| Crystal | Space group | System | Functional | Remark | Result |
|---|---|---|---|---|---|
| C-type promethium oxide (Pm2O3) | - | - | DFT-r2SCAN | - | Cv(50 K) 19.0 J/(mol K); Cv(100 K) 47.5 J/(mol K); Cv(200 K) 87.0 J/(mol K); Cv(298 K) 104.0 J/(mol K); Cv(600 K) 119.0 J/(mol K); Cv(1000 K) 122.5 J/(mol K) |
| amorphous Al65Ca19B16 oxynitride with 5% N | - | - | r2SCAN+rVV10 | a learned potential made the glass | phonon entropy at 300 K 1.74 k_B per atom; zero-point energy per atom 92.5 meV per atom |
| Sr-Co-Ga compound SrCo2Ga2 | I4/mmm | (100) face, 6.2 Å thick | PBEsol+DMFT | - | electronic heat capacity coefficient 48.965 mJ/(mol K²) |
| magnesium chromium hydride (Mg2CrH6) | Fm-3m | - | DFT-r2SCAN | - | energy above hull (E_hull) 55 meV per atom; energy of cohesion 2.46 eV/atom; DOS at EF 0.18 per eV per atom; bare Sommerfeld coefficient 3.78 mJ/(mol K²); crystal density 2.45 g/cc |
| Ti-Bi compound Ti5Bi2 | C2/m | - | DFT-r2SCAN | - | energy above hull (E_hull) 48 meV per atom; energy of cohesion 4.16 eV/atom; DOS at EF 0.84 per eV per atom; bare Sommerfeld coefficient 13.93 mJ/(mol K²); crystal density 8.19 g/cc; ΔEf with SOC -0.132 eV/atom |
| Y3Fe2Ru4 | P-1 | - | DFT-r2SCAN | - | energy above hull (E_hull) 0.0 meV per atom; energy of cohesion 5.46 eV/atom; DOS at EF 0.82 per eV per atom; bare Sommerfeld coefficient 17.28 mJ/(mol K²); crystal density 8.30 g/cc |
| La-Au-Al compound LaAuAl6 | P4/mmm | - | DFT-r2SCAN | - | energy above hull (E_hull) 33 meV per atom; energy of cohesion 4.03 eV/atom; DOS at EF 0.24 per eV per atom; bare Sommerfeld coefficient 4.56 mJ/(mol K²); crystal density 5.14 g/cc; ΔEf with SOC -0.433 eV/atom |
| AgIn2 with 2 of 8 Ag atoms replaced by Fe | - | - | DFT-r2SCAN | - | volume change on formation from the elements -4.89 %; energy of formation ΔEf 0.00665 eV/atom; formation energy relative to competing phases 0.039 eV/atom |